According to r2SCAN, tetragonal Ca5As3F (space group I4/mcm) has a conventional cell volume (36 atoms) of 860.4 Å³ and a volume per atom of 23.90 Å³.
According to HSE06, tetragonal Sr12Ga14O33 (space group I-4) has a unit cell volume (Z = 2) of 2011 Å³.
At the r2SCAN level, orthorhombic SrPdIn2 (space group Cmcm) shows a unit cell volume of 395.0 Å³ and a number of formula units Z of 4.
At the r2SCAN level, tetragonal BaCdPF (space group P4/nmm) shows a unit cell volume of 181.7 Å³ and a number of formula units Z of 2.
According to optB86b-vdW, orthorhombic CuSe3Br (space group Pmna) has a unit cell volume (20 atoms) of 497.0 Å³.
According to PBE+D3(BJ), trigonal Se has a volume of the unit cell of 73.33 Å³ and a number of atoms in the cell of 3.
At the PBEsol level, CaIn3Bi2 (space group C2/c) shows a unit cell volume of 674.8 Å³, a number of formula units Z of 4 and a volume per atom of 28.12 Å³.
At the PBEsol level, monoclinic Pb3Si3C4Ge2 (space group Cm) shows a unit cell volume (Z = 2) of 417.2 Å³.
According to vdW-DF-cx, orthorhombic Rh2Ru (space group Immm) has a cell volume V (Z = 2) of 81.59 Å³.
According to PBE, rhombohedral InGa2AlO6 (space group R3) has a unit cell volume (hexagonal axes) of 315.3 Å³ and a number of formula units Z of 3.
According to EAM (force field), rhombohedral Ta3Mo4 (space group R-3m) has a unit-cell volume (hexagonal axes) of 347.7 Å³, a number of formula units Z of 3 and a volume per atom of 16.56 Å³.
According to PBEsol, tetragonal SrMg2H6 (space group P4/mmm) has a cell volume V (Z = 1) of 112.7 Å³.
According to r2SCAN+rVV10, Bi4Te2O9Br2 (space group P4mm) has a unit cell volume (17 atoms) of 282.4 Å³.
At the N12 level, ScWB2 (space group Amm2) shows a cell volume V (Z = 2) of 89.10 Å³.
At the LDA level, Sc4Te3 (space group R-3m) shows a volume of the unit cell (hexagonal axes, Z = 3) of 510.6 Å³.
According to WC, trigonal HfNi2P2 (space group P-3m1) has a unit cell volume (5 atoms) of 69.78 Å³.
According to BEEF-vdW, La2Y2PSbBi2 (space group P2/m) has a volume of the unit cell (8 atoms) of 254.8 Å³.
At the vdW-DF-cx level, AgGaO2 (space group Cmmm) shows a cell volume V of 235.4 Å³ and a number of formula units Z of 4.
At the r2SCAN+SOC level, HfRuSb (space group F-43m) shows a volume of the unit cell of 247.9 Å³ and a number of formula units Z of 4.
At the PBEsol level, alpha-Zn3P2 (space group P4_2/nmc) shows a unit cell volume of 714.6 Å³ and a number of formula units Z of 8.
At the PET-OMAD-S (machine-learned potential) level, monoclinic LaYLu2O6 (space group Pm) shows a unit cell volume of 138.5 Å³, a number of atoms in the cell of 10 and a volume per atom of 13.85 Å³.
At the r2SCAN level, Zr5Sn3Si (space group P63/mcm) shows a cell volume of 383.0 Å³ and a number of atoms in the cell of 18.
At the r2SCAN level, triclinic Fe8Co2Ge (space group P-1) shows a conventional cell volume (11 atoms) of 128.7 Å³.
At the MACE-MPA-0 (machine-learned potential) level, rhombohedral Zn2SeTe (space group R3m) shows a unit cell volume (hexagonal axes) of 320.3 Å³ and a number of formula units Z of 3.